r2SCAN gives ScYCSe (space group P6₃mc) a bulk modulus B_0 of 112 GPa.
r2SCAN gives Hf4C2BiTe (space group P-6m2) a bulk modulus B_0 of 144 GPa.
r²SCAN+rVV10 predicts that Li5H4 (space group P-3m1) has a bulk modulus B_0 of 31 GPa.
r²SCAN+rVV10 gives BiLa₆As₂P₃ (space group C2/m) a bulk modulus B_0 of 70 GPa.
PET-OMat-S (machine-learned potential) gives Ti₃Si₄C₇ (space group R3m) a bulk modulus B_0 of 178 GPa.
r2SCAN gives Pt₅Sc₄Sr (space group P4/mmm) a bulk modulus B_0 of 120 GPa.
r2SCAN gives GaZn₂RhCa (space group Imm2) a bulk modulus B_0 of 81 GPa.
r²SCAN+rVV10 predicts that AuCN (space group P6mm) has a bulk modulus B_0 of 64 GPa.
r²SCAN+rVV10 predicts that TiP₂Se₆ (space group Fdd2) has a bulk modulus B_0 of 13 GPa.
r²SCAN+U gives MnK₂O₄ (space group Pnma) a bulk modulus B_0 of 31 GPa.
r2SCAN gives Sc3Hf (space group Imm2) a bulk modulus B_0 of 68 GPa.
r²SCAN+rVV10 predicts that C₇H₈BrCuNO (space group P-1) has a bulk modulus B_0 of 14 GPa.